Computed values

Sr2TiO(PO4)2 (No. 9), holmium substituting for strontium, site at 0 0.38 0.5, multiplicity 4, Wyckoff letter a
functional: r²SCAN with HSE06 band edges
remark: further charges may be stable
number of unpaired non-4f electrons (q = +1): 0.00
number of unpaired non-4f electrons (q = 0): 1

Sr2MgH6 (No. 164), erbium substituting for strontium
functional: r²SCAN with HSE06 band edges
remark: further charges may be stable
number of unpaired non-4f electrons (q = +1): 0.00
number of unpaired non-4f electrons (q = 0): 1

Sr2SmSbO6 (No. 14), strontium-on-samarium antisite
functional: r²SCAN with HSE06 band edges
number of unpaired non-4f electrons (q = +1): 0.00
number of unpaired non-4f electrons (q = 0): 1
number of unpaired non-4f electrons (q = -1): 0.00

M-type HoTaO4, magnesium substituting for holmium
functional: r²SCAN with HSE06 band edges
number of unpaired non-4f electrons (q = +3): 0.00
number of unpaired non-4f electrons (q = +2): 1
number of unpaired non-4f electrons (q = +1): 0.00
number of unpaired non-4f electrons (q = -1): 0.00